First-principles data

We ran HSE06 on a pair made of O replacing S and a S monovacancy (O_S–V_S) in 2H-MoS2 (remark: shallow levels aren't counted) and found that its highest stable q is 0 e and its minimum stable charge is -1 e.
When a pair made of W replacing Hf and an interstitial H atom (W_Hf–H_i) in ordered Hf0.5Zr0.5O2 [Pc] (compositionally ordered alloy) is calculated with HSE06 (remark: shallow levels aren't counted), the highest stable q is 3 e.
We ran HSE06 on a pair made of S at a substitutional site and Sn at a substitutional site (S_Ge–Sn_Ge) in diamond-cubic Ge (remark: shallow levels aren't counted) and found that its highest stable q is 2 e and its minimum stable charge is 0 e.
When S on O's site next to a vacancy of O in beta-Ga2O3 [C2/m] is calculated with HSE06 (remark: S_O–v_O(+6) may not be converged; the host may rearrange around S_O–v_O(+6); shallow levels aren't counted), the highest stable q is 6 e.